Calculations on zinc-blende AlP (F-43m) with PBE yield a volume of the unit cell of 166.9 Å³, a number of atoms in the cell of 8 and a volume per atom of 20.86 Å³.
With HSE06+D3, we obtain for monoclinic ZrTi3S8 (P2/m) a volume of the unit cell of 251.4 Å³ and a number of atoms in the cell of 12.
Calculations on rhombohedral Mn3Co3Si2 (R3m) with r2SCAN yield a volume of the unit cell (hexagonal axes) of 268.8 Å³, a number of atoms in the cell of 24 and a volume per atom of 11.20 Å³.
Calculations on trigonal InAl2P3 (P3m1) with PBE yield a volume of the unit cell (Z = 1) of 135.6 Å³.
With HSE06, we obtain for rhombohedral Cd3MgS4 (R3m) a volume of the unit cell (hexagonal axes) of 595.4 Å³ and a number of formula units Z of 3.
Calculations on trigonal AuInBiAs (P-3m1) with optB86b-vdW yield a volume of the unit cell of 272.9 Å³ and a number of formula units Z of 2.
Calculations on Sc2Mn3Co (P63/mmc) with PBEsol yield a volume of the unit cell (Z = 2) of 158.0 Å³ and a volume per atom of 13.17 Å³.
With PET-MAD-S 1.6 (machine-learned potential), we obtain for RbAu4In2 (I4/mcm) a volume of the unit cell of 671.8 Å³, a number of formula units Z of 4 and a volume per atom of 23.99 Å³.
Calculations on D03 Fe3Ni with r2SCAN yield a volume of the unit cell (16 atoms) of 185.1 Å³.
With r2SCAN, we obtain for orthorhombic W3Ir2Pt3 (Amm2) a volume of the unit cell (16 atoms) of 240.0 Å³.
With PBE, we obtain for orthorhombic CrVS4 (Cmmm) a volume of the unit cell of 212.5 Å³, a number of formula units Z of 2 and a volume per atom of 17.71 Å³.
Calculations on triclinic Ca2MnSbO6 (P-1) with r2SCAN yield a volume of the unit cell (Z = 2) of 233.8 Å³.
With PBE, we obtain for trigonal ScIn2Y3Al6N12 (P31m) a volume of the unit cell of 328.6 Å³ and a number of atoms in the cell of 24.
With PBEsol, we obtain for vacancy-ordered double perovskite rubidium hexabromostannate a volume of the unit cell (36 atoms) of 1199 Å³.
Calculations on hexagonal LuGaO3 (P6_3/mmc) with vdW-DF2 yield a volume of the unit cell (Z = 2) of 131.2 Å³ and a volume per atom of 13.12 Å³.
Calculations on tetragonal Sc5Cu2Sb (I4/mcm) with r2SCAN yield a volume of the unit cell of 654.7 Å³, a number of atoms in the cell of 32 and a volume per atom of 20.46 Å³.